DFT results

CuNi₃Sc₄ (#123)
functional: r2SCAN
average volume of scandium atoms by Bader partitioning: 11.0 Å^3
average volume of nickel atoms by Bader partitioning: 20.7 Å^3
average volume of copper atoms by Bader partitioning: 21.3 Å^3

Ga₈ZnAg₅ (#82)
functional: r2SCAN
average volume of silver atoms by Bader partitioning: 19.2 Å^3
average volume of zinc atoms by Bader partitioning: 15.8 Å^3
average volume of gallium atoms by Bader partitioning: 17.8 Å^3

Sn₂PdRh₃ (#65)
functional: r2SCAN
average volume of rhodium atoms by Bader partitioning: 16.5 Å^3
average volume of palladium atoms by Bader partitioning: 15.6 Å^3
average volume of tin atoms by Bader partitioning: 15.0 Å^3

Bi₂HfBa (#166)
functional: r2SCAN+rVV10
average volume of barium atoms by Bader partitioning: 29.5 Å^3
average volume of hafnium atoms by Bader partitioning: 18.1 Å^3
average volume of bismuth atoms by Bader partitioning: 43.5 Å^3

DyCuIn (P-62m)
functional: r2SCAN
average volume of dysprosium atoms by Bader partitioning: 17.7 Å^3
average volume of copper atoms by Bader partitioning: 20.0 Å^3
average volume of indium atoms by Bader partitioning: 24.4 Å^3

C6H4ClN3O5 (P21/c)
functional: r2SCAN+rVV10
average volume of carbon atoms by Bader partitioning: 8.4 Å^3
average volume of hydrogen atoms by Bader partitioning: 5.6 Å^3
average volume of oxygen atoms by Bader partitioning: 15.6 Å^3
average volume of nitrogen atoms by Bader partitioning: 9.4 Å^3
average volume of chlorine atoms by Bader partitioning: 28.6 Å^3

Al₄InAu₃Sr₂ (#115)
functional: r2SCAN
average volume of strontium atoms by Bader partitioning: 19.0 Å^3
average volume of gold atoms by Bader partitioning: 35.5 Å^3
average volume of indium atoms by Bader partitioning: 27.0 Å^3
average volume of aluminum atoms by Bader partitioning: 11.8 Å^3

InAuZrMg (#47)
functional: r2SCAN
average volume of magnesium atoms by Bader partitioning: 6.4 Å^3
average volume of zirconium atoms by Bader partitioning: 16.7 Å^3
average volume of gold atoms by Bader partitioning: 30.5 Å^3
average volume of indium atoms by Bader partitioning: 26.8 Å^3

Li₅VO₉P₂ (#72)
functional: r2SCAN+U
average volume of lithium atoms by Bader partitioning: 3.1 Å^3
average volume of vanadium atoms by Bader partitioning: 7.8 Å^3
average volume of phosphorus atoms by Bader partitioning: 2.7 Å^3
average volume of oxygen atoms by Bader partitioning: 15.3 Å^3

Bi₂RhMg₂ (#141)
functional: r2SCAN+rVV10
average volume of magnesium atoms by Bader partitioning: 8.2 Å^3
average volume of rhodium atoms by Bader partitioning: 28.2 Å^3
average volume of bismuth atoms by Bader partitioning: 38.2 Å^3

Al₂IrRhMn₂Ti₂ (#115)
functional: r2SCAN
average volume of titanium atoms by Bader partitioning: 9.3 Å^3
average volume of manganese atoms by Bader partitioning: 14.3 Å^3
average volume of rhodium atoms by Bader partitioning: 23.8 Å^3
average volume of iridium atoms by Bader partitioning: 26.0 Å^3
average volume of aluminum atoms by Bader partitioning: 6.8 Å^3

Nb₃CTe₃ (#11)
functional: r2SCAN
average volume of niobium atoms by Bader partitioning: 14.3 Å^3
average volume of carbon atoms by Bader partitioning: 12.4 Å^3
average volume of tellurium atoms by Bader partitioning: 31.1 Å^3

Tm₅B₂O₆F₉ (#15)
functional: r2SCAN
average volume of thulium atoms by Bader partitioning: 11.4 Å^3
average volume of boron atoms by Bader partitioning: 1.3 Å^3
average volume of oxygen atoms by Bader partitioning: 11.9 Å^3
average volume of fluorine atoms by Bader partitioning: 12.0 Å^3

Pt₂La₃Ca₂ (#12)
functional: r2SCAN
average volume of calcium atoms by Bader partitioning: 19.1 Å^3
average volume of lanthanum atoms by Bader partitioning: 34.6 Å^3
average volume of platinum atoms by Bader partitioning: 40.5 Å^3

ZnNi₂Ti (#123)
functional: r2SCAN
average volume of titanium atoms by Bader partitioning: 9.4 Å^3
average volume of nickel atoms by Bader partitioning: 14.2 Å^3
average volume of zinc atoms by Bader partitioning: 12.3 Å^3

Nd(OH)3 (P63/m)
functional: r2SCAN
average volume of neodymium atoms by Bader partitioning: 15.5 Å^3
average volume of oxygen atoms by Bader partitioning: 14.1 Å^3
average volume of hydrogen atoms by Bader partitioning: 3.1 Å^3

Fe₁₇Dy₂C₃ (#166)
functional: r2SCAN
average volume of dysprosium atoms by Bader partitioning: 15.2 Å^3
average volume of iron atoms by Bader partitioning: 12.5 Å^3
average volume of carbon atoms by Bader partitioning: 10.5 Å^3

NdLa₂Tl₃Se₆ (#12)
functional: r2SCAN+rVV10
average volume of thallium atoms by Bader partitioning: 31.8 Å^3
average volume of lanthanum atoms by Bader partitioning: 22.2 Å^3
average volume of neodymium atoms by Bader partitioning: 20.2 Å^3
average volume of selenium atoms by Bader partitioning: 35.8 Å^3

CrZnP₂O₇ (#14)
functional: r2SCAN+U
average volume of zinc atoms by Bader partitioning: 10.1 Å^3
average volume of chromium atoms by Bader partitioning: 11.0 Å^3
average volume of phosphorus atoms by Bader partitioning: 2.7 Å^3
average volume of oxygen atoms by Bader partitioning: 14.3 Å^3

SnZrHfC (#186)
functional: r2SCAN
average volume of hafnium atoms by Bader partitioning: 13.8 Å^3
average volume of zirconium atoms by Bader partitioning: 14.2 Å^3
average volume of tin atoms by Bader partitioning: 28.2 Å^3
average volume of carbon atoms by Bader partitioning: 14.6 Å^3

potassium trifluorochromate(II) (#12)
functional: r2SCAN+U
average volume of potassium atoms by Bader partitioning: 18.7 Å^3
average volume of chromium atoms by Bader partitioning: 10.2 Å^3
average volume of fluorine atoms by Bader partitioning: 14.6 Å^3

SrGe2As2 (P42mc)
functional: r2SCAN+rVV10
average volume of strontium atoms by Bader partitioning: 20.7 Å^3
average volume of germanium atoms by Bader partitioning: 20.8 Å^3
average volume of arsenic atoms by Bader partitioning: 31.4 Å^3

HfPuK₂Te₄ (#10)
functional: r2SCAN+rVV10
average volume of potassium atoms by Bader partitioning: 22.1 Å^3
average volume of plutonium atoms by Bader partitioning: 23.5 Å^3
average volume of hafnium atoms by Bader partitioning: 16.4 Å^3
average volume of tellurium atoms by Bader partitioning: 46.3 Å^3

B2 GaNi
functional: r2SCAN
average volume of nickel atoms by Bader partitioning: 12.0 Å^3
average volume of gallium atoms by Bader partitioning: 11.8 Å^3